First-principles data

Calculations on fluorine at the oxygen position in Al₂MoO₆ [P4₂/mnm] (4f (0.3, 0.3, 0), growth limit minimizing the defect's ΔH_f) with r2SCAN with HSE06 band edges (remark: further charges may be stable; Its formation energy is below zero at every Fermi level, so either the crystal takes up this defect in bulk, or a competing phase that would limit it isn't listed) yield a defect formation energy at the valence band maximum (q = +1) of -2.03 eV and a defect formation energy at the valence band maximum (q = 0) of -0.38 eV.